| Crystal | Symmetry | Functional | Remark | Result |
|---|---|---|---|---|
| Mg2GeSiN4 | Pmn21, #31 | r²SCAN | - | conventional cell volume 177.8 Å³; number of formula units Z 2; volume per atom 11.11 Å³ |
| Nd2Zr2O7 (neodymium zirconium oxide) | Fd-3m, #227 | r²SCAN | - | conventional cell volume (88 atoms) 1228 Å³; volume per atom 13.96 Å³ |
| Sc6UO12 | R-3 | r²SCAN | - | unit-cell volume (hexagonal axes) 678.3 Å³; number of formula units Z 3 |
| Sb2Ga2PAs3 | R3m | PBE | - | unit cell volume (hexagonal axes) 693.3 Å³; number of formula units Z 3 |
| Pt4Te | P-421c, #114 | MS-PBEl | - | unit cell volume (10 atoms) 169.8 Å³ |
| Zn2MoO4(TeO3) | P21 | RPBE | it relaxed far from the starting structure | cell volume V 433.4 Å³; number of atoms in the cell 22 |
| Cd2Sn2PSb3 | C2, #5 | PBEsol | - | conventional cell volume 507.2 Å³; number of atoms in the cell 16; volume per atom 31.70 Å³ |
| CrCo2Ni2 | C2/m | r²SCAN | doubtful | volume of the conventional unit cell (10 atoms) 110.1 Å³ |
| As3N5 | Imm2, #44 | SevenNet-0 (machine-learned potential) | - | volume of the conventional unit cell 192.3 Å³; number of atoms in the cell 16 |
| CdHg3Se4 | P-43m, #215 | PBEsol | - | unit cell volume 230.1 Å³; number of formula units Z 1 |
| Ti2V2Ir | I4/mmm, #139 | MACE-MPA-0 (machine-learned potential) | - | conventional cell volume 146.5 Å³; number of atoms in the cell 10 |
| FePd | R-3m | PBEsol | - | volume of the unit cell (hexagonal axes, Z = 3) 79.86 Å³ |
| wulfenite (lead(II) molybdate) | - | RPBE | - | cell volume V 393.1 Å³; number of formula units Z 4; volume per atom 16.38 Å³ |
| Ba10As5ClBr4 | R-3m, #166 | PET-OMat-S (machine-learned potential) | - | conventional cell volume (hexagonal axes) 2371 Å³; number of formula units Z 3 |
| TiV2Mn | Fm-3m | r²SCAN | doubtful: a missing or small moment may come from starting with too little spin, or none | unit cell volume (16 atoms) 208.2 Å³ |
| Cd3Zn2Te5 | Imm2 | PBEsol | - | unit cell volume (20 atoms) 630.1 Å³; volume per atom 31.50 Å³ |
| PbSnTe2 | Amm2, #38 | r2SCAN+rVV10 | - | volume of the conventional unit cell 262.5 Å³; number of formula units Z 2 |
| InAlN2 | R3m, #160 | LAK | - | unit-cell volume (hexagonal axes) 159.0 Å³; number of atoms in the cell 12 |
| Hf2ZrTiN4 | C2/m, #12 | PBEsol | - | cell volume 176.9 Å³; number of formula units Z 2 |
| ZrV17B36 | P6/mmm, #191 | PBEsol | - | volume of the unit cell 421.7 Å³; number of formula units Z 1 |
| RbPaF6 | P-31c, #163 | r²SCAN | - | unit-cell volume 348.8 Å³; number of formula units Z 2 |
| Cu2CdI4 | I-42m, #121 | r²SCAN | - | unit cell volume 465.7 Å³; number of atoms in the cell 14 |
| CdHgSe2 | R3m, #160 | r²SCAN | - | conventional cell volume (hexagonal axes, 12 atoms) 351.5 Å³; volume per atom 29.29 Å³ |
| In5P4Sb | I-4m2, #119 | GFN1-xTB (tight binding) | - | volume of the conventional unit cell 558.9 Å³; number of atoms in the cell 20 |
| Rh2Sn | Pnma, #62 | r²SCAN | - | cell volume 188.6 Å³; number of atoms in the cell 12; volume per atom 15.72 Å³ |
| Hf2ZrSnS8 | P2/m, #10 | SevenNet-l3i5+D3(BJ) (machine-learned potential) | - | unit cell volume 264.1 Å³; number of atoms in the cell 12 |
| Cd4Hg2Se4TeS | Cm, #8 | Stillinger-Weber (force field) | - | volume of the conventional unit cell 677.7 Å³; number of atoms in the cell 24; volume per atom 28.24 Å³ |
| tetragonal zircon bismuth orthovanadate | - | PBE | - | unit cell volume 354.5 Å³; number of atoms in the cell 24 |
| InB4P5 | R3m, #160 | LDA | - | unit cell volume (hexagonal axes, 30 atoms) 408.6 Å³ |
| Y2Co2Cu | Immm | r²SCAN | - | volume of the unit cell 180.3 Å³; number of formula units Z 2 |
| IrNiSn4 | R-3m, #166 | BEEF-vdW | - | cell volume (hexagonal axes, Z = 3) 395.0 Å³; volume per atom 21.94 Å³ |
| HfNbC2 | P4/mmm | r2SCAN+rVV10 | - | unit cell volume (4 atoms) 46.96 Å³ |